First-principles data

According to r2SCAN meta-GGA, CaNa2P2O7 (P-1) has a conventional cell volume (Z = 2) of 315.1 Å³.
At the DFT (PBEsol) level, FeCo (Cmmm) shows a conventional cell volume of 43.69 Å³, a number of formula units Z of 2 and a volume per atom of 10.92 Å³.
At the r2SCAN meta-GGA level, Ga3NSb2 (F222) shows a conventional cell volume (Z = 4) of 526.6 Å³ and a volume per atom of 21.94 Å³.
According to r2SCAN meta-GGA, LiBeSO4F (P21) has a conventional cell volume (Z = 2) of 186.1 Å³.
According to optB88-vdW, GaPtLaSi (Cmcm) has a conventional cell volume of 336.1 Å³, a number of formula units Z of 4 and a volume per atom of 21.01 Å³.
At the MACE-MPA-0 (machine-learned potential) level, rock-salt ScP (Fm-3m) shows a conventional cell volume (8 atoms) of 150.0 Å³.
At the HSE06 hybrid DFT level, BeZnS2 (I-42d) shows a conventional cell volume (Z = 4) of 270.1 Å³ and a volume per atom of 16.88 Å³.
At the PET-OMat-S+D3(BJ) (machine-learned potential) level, Cu2B2SSe3 (P1) shows a conventional cell volume (16 atoms) of 253.2 Å³ and a volume per atom of 15.82 Å³.
At the DFT (PBEsol) level, HfTiZr4Si4 (P4/m) shows a conventional cell volume (10 atoms) of 176.4 Å³.
According to r2SCAN meta-GGA, GaPdAg3O4 (P-1) has a conventional cell volume (36 atoms) of 470.5 Å³ and a volume per atom of 13.07 Å³.
At the r2SCAN meta-GGA level, Dy3Se4O12F (P63mc) shows a conventional cell volume (Z = 2) of 628.4 Å³.
According to DFT-LDA, HgZn5S3Se3 (P3m1) has a conventional cell volume (12 atoms) of 251.4 Å³.
According to DFT (PBEsol), Ta (Fm-3m) has a conventional cell volume of 72.87 Å³ and a number of atoms in the cell of 4.
At the r2SCAN meta-GGA level, VP2 (C2/m) shows a conventional cell volume (12 atoms) of 163.4 Å³.
According to r2SCAN+rVV10, KSbS2 (R-3m) has a conventional cell volume (hexagonal axes, 12 atoms) of 307.9 Å³ and a volume per atom of 25.66 Å³.
According to r2SCAN+rVV10, Pb2TlLiBr6 (R3) has a conventional cell volume (hexagonal axes, 30 atoms) of 1007 Å³ and a volume per atom of 33.57 Å³.
According to r2SCAN meta-GGA, AlGa3N2Sb2 (Pmm2) has a conventional cell volume of 148.3 Å³ and a number of formula units Z of 1.
According to r2SCAN meta-GGA, LaCo2 (P6/mmm) has a conventional cell volume of 59.25 Å³ and a number of atoms in the cell of 3.
According to SevenNet-0 (machine-learned potential), Zn2CdMgS4 (P-42m) has a conventional cell volume of 179.0 Å³ and a number of atoms in the cell of 8.
According to DFT (PBEsol), Ni2TiHfGe2 (Cm) has a conventional cell volume of 184.5 Å³ and a number of formula units Z of 2.
According to rigid-ion Morse (force field), Sn2GeSiO8 (P2/m) has a conventional cell volume (12 atoms) of 124.3 Å³.
At the r2SCAN+D3(BJ) level, AlGaP2 (P-4m2) shows a conventional cell volume of 81.27 Å³ and a number of formula units Z of 1.
At the r2SCAN meta-GGA level, AlAuZr (P63mc) shows a conventional cell volume (6 atoms) of 112.6 Å³.
According to AM05, Cd2Li2PSb (R3m) has a conventional cell volume (hexagonal axes) of 387.7 Å³, a number of formula units Z of 3 and a volume per atom of 21.54 Å³.